formula; symmetry; theory; remark; result
Y2O3; P21/m; SevenNet-l3i5+D3(BJ) (machine-learned potential); -; conventional cell volume (Z = 4) 275.9 Å³
BaAg23ZnNi7F48; P-1; r2SCAN+U; -; "conventional cell volume (80 atoms) 1093 Å³; volume per atom 13.66 Å³"
Ni3Al; Fm-3m; PBE; -; conventional cell volume (Z = 4) 182.3 Å³
Y3AlN; No. 221; LDA; -; "conventional cell volume 102.4 Å³; number of atoms in the cell 5"
ordered In0.25Ga0.25Al0.5Sb; No. 82; PET-MAD-S 1.6 (machine-learned potential); -; conventional cell volume (16 atoms) 490.4 Å³
ZrVS2Se2; No. 164; PBE+D3(BJ); -; conventional cell volume (Z = 1) 120.0 Å³
CaLaGaSn; Amm2; vdW-DF3-opt1; -; "conventional cell volume 226.7 Å³; number of formula units Z 2; volume per atom 28.34 Å³"
DyCrB4; No. 55; PBE; -; "conventional cell volume 234.0 Å³; number of atoms in the cell 24"
Cu3Au7; No. 12; r2SCAN; -; "conventional cell volume 316.6 Å³; number of atoms in the cell 20; volume per atom 15.83 Å³"
KHCO2; Imm2; r2SCAN; -; "conventional cell volume (Z = 2) 154.3 Å³; volume per atom 15.43 Å³"
Ti2TaNbRu2Al10; No. 139; r2SCAN; -; "conventional cell volume 489.0 Å³; number of formula units Z 2"
SrSnP; No. 129; PBE; -; conventional cell volume (6 atoms) 174.3 Å³
Sn3N4; I-43d; PET-OMat-S (machine-learned potential); -; "conventional cell volume 427.3 Å³; number of formula units Z 4"
SnTe3; P4/nmm; SG4; -; conventional cell volume (8 atoms) 243.4 Å³
ScTaO4; Cmc21; SevenNet-l3i5 (machine-learned potential); -; "conventional cell volume 314.4 Å³; number of atoms in the cell 24"
Ti3Rh2In3; No. 189; r2SCAN; -; "conventional cell volume 140.7 Å³; number of atoms in the cell 8"
Zn2In2O5; No. 160; HSE06; -; "conventional cell volume (hexagonal axes) 348.6 Å³; number of formula units Z 3"
Li12TeMoN8; No. 115; PBEsol; -; "conventional cell volume (22 atoms) 217.9 Å³; volume per atom 9.905 Å³"
BaCaSn2O6; No. 123; SevenNet-0 (machine-learned potential); -; "conventional cell volume 140.5 Å³; number of formula units Z 1"
ScTaIn2As2; F222; PBEsol; -; conventional cell volume (24 atoms) 451.1 Å³
Na3AgCl3Br; No. 221; r2SCAN-L; -; "conventional cell volume (8 atoms) 178.1 Å³; volume per atom 22.26 Å³"
ordered Na0.5Rb0.5LaO2; No. 187; OFR2; -; conventional cell volume (8 atoms) 141.8 Å³
Sr2MgMn2Bi2O2; No. 139; r2SCAN; -; "conventional cell volume 372.6 Å³; number of formula units Z 2"
MgTaRh2; No. 123; PBEsol; -; conventional cell volume (4 atoms) 61.41 Å³
ScFeB2O6; R-3; PET-OMat-S (machine-learned potential); not the ground state; "conventional cell volume (hexagonal axes) 293.2 Å³; number of atoms in the cell 30"
Ag2PbGeS2Se2; No. 5; LDA; -; "conventional cell volume 361.2 Å³; number of atoms in the cell 16"
AlB4N3P2; No. 44; vdW-DF-cx; -; "conventional cell volume (20 atoms) 188.0 Å³; volume per atom 9.402 Å³"
BaZnSi; P63/mmc; PBEsol; -; conventional cell volume (6 atoms) 155.1 Å³
MnSe; No. 9; r2SCAN; -; conventional cell volume (Z = 12) 612.7 Å³
YNiRuIrPdZn; P21/c; r2SCAN; -; conventional cell volume (Z = 12) 1131 Å³
ordered Sr2.5Ca0.5SiO5; No. 124; HSE06; -; conventional cell volume (36 atoms) 502.9 Å³
BaSr2CaS4; No. 65; r2SCAN; -; "conventional cell volume 444.5 Å³; number of formula units Z 2; volume per atom 27.78 Å³"